Calculations on orthorhombic BaSrIn<sub>4</sub> (Imm2) with r2SCAN yield a main component V<sub>zz</sub> of the EFG tensor at Ba of 4.73 ×10²¹ V/m², an EFG asymmetry parameter η at the Ba site of 0.00, a Ba NQCC (absolute value) of 27.0 MHz, a position of the highest-frequency peak in the barium NQR spectrum of 13.5 MHz, a main component V<sub>zz</sub> of the EFG tensor at Sr of 1.42 ×10²¹ V/m² and an EFG asymmetry parameter η at the Sr site of 0.08.
With r2SCAN, we obtain for tetragonal MgPd<sub>5</sub>Al (P4/mmm) a main component V<sub>zz</sub> of the EFG tensor at Mg of -0.03 ×10²¹ V/m², a main component V<sub>zz</sub> of the EFG tensor at Al of -0.26 ×10²¹ V/m², an EFG asymmetry parameter η at the Al site of 0.00, an Al NQCC (absolute value) of 0.928 MHz and a position of the highest-frequency peak in the aluminum NQR spectrum of 0.278 MHz.
With r2SCAN+rVV10, we obtain for C15H11FO (P-1) a main component V<sub>zz</sub> of the EFG tensor at O of -17.3 ×10²¹ V/m², an EFG asymmetry parameter η at the O site of 0.13, an O NQCC (absolute value) of 10.7 MHz, a position of the highest-frequency peak in the oxygen NQR spectrum of 3.21 MHz, a main component V<sub>zz</sub> of the EFG tensor at F of 27.0 ×10²¹ V/m² and an EFG asymmetry parameter η at the F site of 0.19.
Calculations on monoclinic KYCuBr<sub>6</sub> (C2) with r2SCAN+U+rVV10 yield a main component V<sub>zz</sub> of the EFG tensor at K of -0.55 ×10²¹ V/m², an EFG asymmetry parameter η at the K site of 0.29, a K NQCC (absolute value) of 0.800 MHz, a position of the highest-frequency peak in the potassium NQR spectrum of 0.406 MHz, a main component V<sub>zz</sub> of the EFG tensor at Y of -4.18 ×10²¹ V/m² and an EFG asymmetry parameter η at the Y site of 0.61.
Calculations on tetragonal BaSrCa<sub>2</sub>Ni (P4/mmm) with r2SCAN yield a main component V<sub>zz</sub> of the EFG tensor at Ba of -4.62 ×10²¹ V/m², an EFG asymmetry parameter η at the Ba site of 0.00, a Ba NQCC (absolute value) of 26.4 MHz, a position of the highest-frequency peak in the barium NQR spectrum of 13.2 MHz, a main component V<sub>zz</sub> of the EFG tensor at Sr of -1.22 ×10²¹ V/m² and an EFG asymmetry parameter η at the Sr site of 0.00.
With r2SCAN, we obtain for La5MgAl3 (P63/mcm) a main component V<sub>zz</sub> of the EFG tensor at Mg of -0.15 ×10²¹ V/m², an EFG asymmetry parameter η at the Mg site of 0.00, a Mg NQCC (absolute value) of 0.726 MHz, a position of the highest-frequency peak in the magnesium NQR spectrum of 0.218 MHz, a main component V<sub>zz</sub> of the EFG tensor at Al of 0.95 ×10²¹ V/m² and an EFG asymmetry parameter η at the Al site of 0.30.
Calculations on trigonal Y<sub>3</sub>TeI<sub>7</sub> (P3m1) with r2SCAN+rVV10 yield a main component V<sub>zz</sub> of the EFG tensor at Y of 0.25 ×10²¹ V/m², an EFG asymmetry parameter η at the Y site of 0.05, a main component V<sub>zz</sub> of the EFG tensor at Te of 1.86 ×10²¹ V/m² and an EFG asymmetry parameter η at the Te site of 0.00.
With r2SCAN, we obtain for monoclinic ZnMo<sub>2</sub>O<sub>7</sub> (P2<sub>1</sub>) a main component V<sub>zz</sub> of the EFG tensor at Zn of 3.84 ×10²¹ V/m², an EFG asymmetry parameter η at the Zn site of 0.40, a Zn NQCC (absolute value) of 11.3 MHz and a position of the highest-frequency peak in the zinc NQR spectrum of 3.30 MHz.
Calculations on hexagonal Hf<sub>3</sub>Rh<sub>2</sub>CuZn<sub>3</sub> (P-62m) with r2SCAN yield a main component V<sub>zz</sub> of the EFG tensor at Hf of 13.6 ×10²¹ V/m², an EFG asymmetry parameter η at the Hf site of 0.43, a Hf NQCC (absolute value) of 1108 MHz, a position of the highest-frequency peak in the hafnium NQR spectrum of 233 MHz, a main component V<sub>zz</sub> of the EFG tensor at Rh of 11.3 ×10²¹ V/m² and an EFG asymmetry parameter η at the Rh site of 0.00.
Calculations on GdCrOS2 (C2/m) with r2SCAN yield a main component V<sub>zz</sub> of the EFG tensor at Gd of 18.7 ×10²¹ V/m², an EFG asymmetry parameter η at the Gd site of 0.25, a Gd NQCC (absolute value) of 575 MHz, a position of the highest-frequency peak in the gadolinium NQR spectrum of 290 MHz, a main component V<sub>zz</sub> of the EFG tensor at O of 3.55 ×10²¹ V/m² and an EFG asymmetry parameter η at the O site of 0.12.
With r2SCAN, we obtain for rhombohedral CaY<sub>2</sub>MgAu<sub>4</sub> (R-3m) a main component V<sub>zz</sub> of the EFG tensor at Ca of -0.52 ×10²¹ V/m², an EFG asymmetry parameter η at the Ca site of 0.00, a Ca NQCC (absolute value) of 0.510 MHz, a position of the highest-frequency peak in the calcium NQR spectrum of 0.109 MHz, a main component V<sub>zz</sub> of the EFG tensor at Y of 1.73 ×10²¹ V/m² and an EFG asymmetry parameter η at the Y site of 0.00.
With r2SCAN+rVV10, we obtain for triclinic C<sub>10</sub>H<sub>10</sub>Br<sub>6</sub>N<sub>2</sub>O<sub>2</sub>U (P-1) a main component V<sub>zz</sub> of the EFG tensor at N of 1.74 ×10²¹ V/m², an EFG asymmetry parameter η at the N site of 0.87, a N NQCC (absolute value) of 0.861 MHz, a position of the highest-frequency peak in the nitrogen NQR spectrum of 0.833 MHz, a main component V<sub>zz</sub> of the EFG tensor at U of 65.4 ×10²¹ V/m² and an EFG asymmetry parameter η at the U site of 0.09.